First-principles data

## Fe2O(SO4)2 in C2/m
r2SCAN+U results
total spin moment: 0.00 μB per formula unit

## RbCrI3 in P6_3/mmc
GGA-PBE results
total spin moment: 4.0 μB per formula unit

## CaEuMg4Cu4 in P-1
GGA-PBEsol results
remark: another spin order may be lower
total spin moment: 7.06 μB per formula unit

## La2NiO4 in Fmmm
GGA-PBE results
total spin moment: 0.00 μB per formula unit

## Th2Zn2In in Cmmm
r²SCAN results
total spin moment: 0.00 μB per formula unit

## CuMgPtO4 in Imma
r²SCAN results
total spin moment: 0.00 μB per formula unit

## LaCuTa2O7Cl in P4/mmm
GGA-PBEsol results
remark: other calculations of this phase find no net moment
total spin moment: 0.55 μB per formula unit

## BaMgAu in P-62m
GGA-PBE results
total spin moment: 0.00 μB per formula unit

## CoB2O3F2 in Cm
r2SCAN+U+rVV10 results
total spin moment: 0.00 μB per formula unit

## RbCr2F6 in P2/m
r2SCAN+U results
remark: the magnetic order is undecided
total spin moment: 7.00 μB per formula unit

## Nb2Fe in P4/mmm
r²SCAN results
total spin moment: 1.15 μB per formula unit

## Mo2RuB2 in P4/mbm
r²SCAN results
total spin moment: 1.28 μB per formula unit